Simulation summary

crystal  symmetry  method  result
VNi2Si3  P-4m2  GGA-PBEsol  unit cell volume 78.88 Å³; number of formula units Z 1
HfSr₃GeO₇  I4mm  MACE-MPA-0+D3(BJ) (machine-learned potential)  conventional cell volume 326.7 Å³; number of formula units Z 2; volume per atom 13.61 Å³
PbSi2C3  P63mc  PET-OMat-S (machine-learned potential)  unit-cell volume 155.8 Å³; number of formula units Z 2
CSe₂  P4₂/mnm  HSE06+D3  cell volume V (6 atoms) 214.2 Å³; volume per atom 35.69 Å³
Au₃Ge  I4/mmm  r²SCAN  volume of the conventional unit cell 141.7 Å³; number of atoms in the cell 8
K6Si2OS6  P21/c  r²SCAN  unit cell volume 793.2 Å³; number of atoms in the cell 30; volume per atom 26.44 Å³
Pb₃C₂Ge  P3m1  rev-vdW-DF2  volume of the unit cell (Z = 2) 278.3 Å³
TcMnO₄  I4₁md  r²SCAN  volume of the conventional unit cell (Z = 4) 242.6 Å³
CdCa₄  I4/m  HSE  unit-cell volume (10 atoms) 379.8 Å³
AlPtFeHf  F4̄3m  GGA-PBEsol  cell volume 237.6 Å³; number of atoms in the cell 16
Zr₃PbCa₂O₉  Pnma  r²SCAN  volume of the conventional unit cell (60 atoms) 799.2 Å³; volume per atom 13.32 Å³
ordered CaMgSi₀.₅Ge₀.₅  Pmc2₁  HSE  cell volume V 276.8 Å³; number of atoms in the cell 12; volume per atom 23.07 Å³
Ga₂Mn₅B₂  Cmce  r²SCAN  unit cell volume (Z = 4) 413.6 Å³
cubic LaTiO3  Pm-3m  GGA-PBEsol  conventional cell volume (5 atoms) 59.64 Å³
AlAuSc₂  P4/mmm  HISS+SOC  unit cell volume 77.94 Å³; number of atoms in the cell 4
Heusler AlMnNi₂  -  r²SCAN  unit cell volume 189.9 Å³; number of formula units Z 4